DFT-PBEsol gives Nb5WSn2 (P-4m2) a DOS near E_F (about ±0.2 eV) of 1.044 states/eV per atom. DFT-r2SCAN predicts that Ni3S (Cmcm) (on the lattice of Pd3S) has a DOS near E_F (about ±0.2 eV) of 1.506 states/eV per atom. DFT-r2SCAN gives ordered PbHgSe0.5Te1.5 (R-3m) (remark: doubtful) a DOS near E_F (about ±0.2 eV) of 0.222 states/eV per atom. DFT-r2SCAN predicts that YCr2Ga2 (I4/mmm) has a DOS near E_F (about ±0.2 eV) of 0.536 states/eV per atom and a maximum site-projected spin moment of 3.300 Bohr magnetons. OFR2 gives TiTa2W3 (P4/mmm) a DOS near E_F (about ±0.2 eV) of 1.077 states/eV per atom. DFT-PBEsol predicts that ordered Mo1.5W1.5Pt (R32) (on the lattice of Ta3Mo3Pt2) (remark: doubtful) has a DOS near E_F (about ±0.2 eV) of 1.038 states/eV per atom. DFT (LDA) predicts that Ni2In3 (P-3m1) has a DOS near E_F (about ±0.2 eV) of 0.331 states/eV per atom. DFT-PBEsol gives TaSi2C3 (Imm2) a DOS near E_F (about ±0.2 eV) of 0.348 states/eV per atom, a Voigt–Reuss–Hill shear modulus of 89.28 GPa, a Young's modulus (Voigt–Reuss–Hill average) of 234.7 GPa, a VRH Poisson's ratio of 0.314, an isotropic aggregate V_P of 7.074 km/s and a polycrystalline transverse sound velocity of 3.682 km/s. DFT (LDA) gives Sc2AuGa3 (P3m1) a DOS near E_F (about ±0.2 eV) of 0.284 states/eV per atom. DFT-PBEsol predicts that ordered InP0.25Sb0.75 (R3m) has a DOS near E_F (about ±0.2 eV) of 0.052 states/eV per atom, a Voigt–Reuss–Hill shear modulus of 21.58 GPa, a Young's modulus (Voigt–Reuss–Hill average) of 56.08 GPa, an elastic tensor component C11 of 78.35 GPa, an elastic tensor component C12 of 32.35 GPa and an elastic tensor component C13 of 27.67 GPa. HISS gives ScZrRhCu (F-43m) (+2.25% biaxial strain in the (001) plane, other dimensions held) a DOS near E_F (about ±0.2 eV) of 0.546 states/eV per atom, a Fermi velocity averaged over the Fermi surface of 5.267 10⁵ m/s, a strain-induced change in total energy of 16.28 meV atom⁻¹ and an average in-plane normal stress (+ tensile, − compressive) of 6.483 GPa. DFT-HSE06 gives IrAgNi2Al4 (I4mm) a DOS near E_F (about ±0.2 eV) of 0.308 states/eV per atom.